Sr2Li2HfSe5 [C2/m, #12], -1% (001) biaxial strain by HSE06 -> atomic volume 24.2 Å³ per atom
Na4MgGe2Se6 [C2, #5], at a temperature of 300 K by r²SCAN -> lattice heat conductivity 0.97 W/mK, isotopically pure lattice thermal conductivity 0.97 W/mK, lattice thermal conductivity of a polycrystal with 100 nm grains 0.83 W/mK, lattice thermal diffusivity 0.59 mm²/s, heat capacity at constant volume (Cv) 1.63 MJ/(m³ K), heat-capacity-weighted anharmonic linewidth (% of frequency) 4.7